With r2SCAN, we obtain for L21 Rh2MnSn a unit cell volume of 244.5 Å³ and a number of atoms in the cell of 16.

With HSE06, we obtain for CdZn2Se2Te (#156) a unit cell volume of 323.5 Å³ and a number of formula units Z of 2.